tetragonal LaAu₂Ag₂ (space group I4/mmm) was studied in optB88-vdW, where its cell volume equals 227.1 Å³ and its number of formula units Z equals 2.
Within PET-OMat-S (machine-learned potential), orthorhombic ZrTiN (space group Pmn2₁) is found to have a unit cell volume of 86.04 Å³ and a number of atoms in the cell of 6.
Within AM05, monoclinic BaIn₂O₄ (space group P2₁/c) is found to have a cell volume (56 atoms) of 826.6 Å³ and a volume per atom of 14.76 Å³.
Within HSE06, alpha-LiFeO2-type LiInO₂ is found to have a unit cell volume (Z = 4) of 174.7 Å³ and a volume per atom of 10.92 Å³.
rhombohedral InCrO₂ (space group R3̄m) was studied in r²SCAN+U, where its unit cell volume (hexagonal axes) equals 151.7 Å³ and its number of atoms in the cell equals 12.
Within vdW-DF2, RhCu2 (space group I4/mmm) is found to have a unit cell volume (Z = 2) of 84.18 Å³.
Within r²SCAN+SOC, orthorhombic Mg₂InCuAl₃Ge₂ (space group Amm2) is found to have a cell volume of 322.4 Å³ and a number of atoms in the cell of 18.
Within PBE, hexagonal Y₁₀Ge₃Si₃ (space group P6̄2m) is found to have a cell volume (16 atoms) of 398.9 Å³.
Within r²SCAN+rVV10, Y4Ga2O9 (space group P21/c) is found to have a unit-cell volume of 833.4 Å³ and a number of formula units Z of 4.
trigonal ZnHfN₂ (space group P3m1) was studied in r²SCAN+rVV10, where its cell volume equals 47.84 Å³, its number of formula units Z equals 1 and its volume per atom equals 11.96 Å³.
rhombohedral NbSe₂H (space group R3m) was studied in rev-vdW-DF2, where its conventional cell volume (hexagonal axes, 12 atoms) equals 201.5 Å³.
Within HSE06, tetragonal TaMoN (space group P4/nmm) is found to have a cell volume V (Z = 2) of 73.07 Å³.
trigonal Ba₃CaP₂N₆ (space group P3̄m1) was studied in r2SCAN, where its unit cell volume equals 222.2 Å³, its number of formula units Z equals 1 and its volume per atom equals 18.52 Å³.
Within PBEsol, tetragonal Ca₄AsSbO (space group I4mm) is found to have a volume of the conventional unit cell (14 atoms) of 330.9 Å³.
Within LDA, tetragonal Cs₂SnGeCl₆ (space group P4/mmm) is found to have a volume of the conventional unit cell of 294.7 Å³ and a number of formula units Z of 1.
Within HSE06, tetragonal HfGeO₄ (space group I4₁/amd) is found to have a unit cell volume (Z = 4) of 275.2 Å³ and a volume per atom of 11.47 Å³.
triclinic As₉Se₄S₂ (space group P1̄) was studied in PET-OMAD-S (machine-learned potential), where its conventional cell volume (Z = 1) equals 320.7 Å³ and its volume per atom equals 21.38 Å³.
hexagonal Mg₃RuGa₃Ge₂ (space group P6̄2m) was studied in rVV10, where its cell volume V (9 atoms) equals 164.8 Å³ and its volume per atom equals 18.32 Å³.
Within PBE, rhombohedral Nd₃Mg₁₃ (space group R3m) is found to have a cell volume (hexagonal axes) of 1244 Å³ and a number of formula units Z of 3.
Within PBEsol, hexagonal CsVI₃ (space group P6₃/mmc) (remark: not the ground state) is found to have a conventional cell volume (Z = 2) of 374.5 Å³.
rhombohedral InAl₄As₄Sb (space group R3m) was studied in r2SCAN, where its volume of the unit cell (hexagonal axes, 30 atoms) equals 756.5 Å³.
tetragonal Ca₇Bi₃O₂ (space group I4/mmm) was studied in PBEsol, where its volume of the conventional unit cell (24 atoms) equals 589.3 Å³ and its volume per atom equals 24.55 Å³.
Within PBE, monoclinic Y₃Fe₂Ga₉ (space group C2/m) is found to have a unit-cell volume (Z = 2) of 495.3 Å³.
PbFCl-type YOCl was studied in r2SCAN, where its unit-cell volume equals 101.5 Å³, its number of atoms in the cell equals 6 and its volume per atom equals 16.92 Å³.
Within r2SCAN, cubic GaTi₄Se₄S₄ (space group F4̄3m) is found to have a volume of the conventional unit cell of 1113 Å³ and a number of formula units Z of 4.
orthorhombic Sr₂Ag₃Ge (space group Pmm2) was studied in r2SCAN, where its volume of the conventional unit cell equals 155.5 Å³ and its number of formula units Z equals 1.
rhombohedral Pd₃Se₂ (space group R32) was studied in HSE06, where its unit cell volume (hexagonal axes) equals 281.7 Å³ and its number of formula units Z equals 3.
Within rev-vdW-DF2, B1 SrS is found to have a unit cell volume (8 atoms) of 216.8 Å³.
Within MEAM (force field), tetragonal Mn₃Co₃Ni₄ (space group P4mm) is found to have a unit cell volume (10 atoms) of 113.8 Å³.
Within r2SCAN, rhombohedral RbBa₂YS₄ (space group R3̄m) is found to have a unit cell volume (hexagonal axes, 24 atoms) of 746.4 Å³.
cubic Rb₂BiNbO₆ (space group Fm3̄m) was studied in PBEsol, where its unit cell volume equals 558.1 Å³ and its number of atoms in the cell equals 40.
Within PET-OMat-S (machine-learned potential), tetragonal BeMnO₂ (space group I4̄2d) (remark: not the ground state) is found to have a volume of the conventional unit cell (16 atoms) of 158.5 Å³.